r2SCAN run on cubic Ra₂CeIrO₆ in Fm3̄m finished: conventional cell volume (40 atoms) = 617.2 Å³, volume per atom = 15.43 Å³
r2SCAN+rVV10 run on rhombohedral CsInO₂ in R3̄m finished: cell volume V (hexagonal axes) = 202.5 Å³, number of atoms in the cell = 12
PBE+D3(BJ) run on tetragonal Cd₂ZnTe₃ in I4̄m2 finished: cell volume V (12 atoms) = 387.9 Å³
SevenNet-0 (machine-learned potential) run on trigonal TiNb₂Mo₆ in P3̄1m finished: unit cell volume = 148.1 Å³, number of formula units Z = 1
PET-OMat-S (machine-learned potential) run on orthorhombic Fe₂PdPtNi₄ in Pmm2 finished: cell volume V = 98.73 Å³, number of formula units Z = 1, volume per atom = 12.34 Å³
r2SCAN run on orthorhombic ordered CdS₀.₄Te₀.₆ in Imm2 finished: volume of the unit cell (20 atoms) = 617.9 Å³
r2SCAN run on monoclinic K₅AuIBr₃ in Cm finished: cell volume V (20 atoms) = 759.8 Å³, volume per atom = 37.99 Å³
r2SCANh run on monoclinic Pb₂ThHfS₆ in P2₁/c finished: cell volume = 505.8 Å³, number of atoms in the cell = 20
WC run on wurtzite aluminum arsenide in P6₃mc finished: volume of the conventional unit cell (4 atoms) = 91.75 Å³
r2SCAN run on Ga2InPAs2 in P3m1 finished: unit-cell volume (12 atoms) = 284.8 Å³
r2SCAN run on SnGe4Si in Cm finished: unit cell volume (Z = 2) = 289.8 Å³
r2SCAN run on tetragonal VWO₄ in I4̄m2 finished: conventional cell volume (Z = 2) = 123.8 Å³, volume per atom = 10.31 Å³
PBEsol run on cubic ordered Mg₀.₂₅Zn₀.₇₅Te in P4̄3m finished: unit cell volume = 234.1 Å³, number of atoms in the cell = 8, volume per atom = 29.27 Å³
r2SCAN+rVV10 run on orthorhombic ScSbO₄ in Cmmm finished: volume of the unit cell = 141.4 Å³, number of formula units Z = 2, volume per atom = 11.78 Å³
PET-OMat-S (machine-learned potential) run on cubic BaCrSe₃ in Pm3̄m (remark: not the ground state) finished: cell volume V (Z = 1) = 126.9 Å³
LDA run on monoclinic ordered Zr₀.₂₅Ti₀.₇₅O₂ in C2/m finished: unit cell volume = 255.8 Å³, number of atoms in the cell = 24